DFT results

Compound  Space group  Theory  Unit cell volume [Å³]  Number of formula units Z
Y$_{5}$IrZn$_{4}$  P4/mmm, No. 123  SevenNet-l3i5 (machine-learned potential)  224.1  1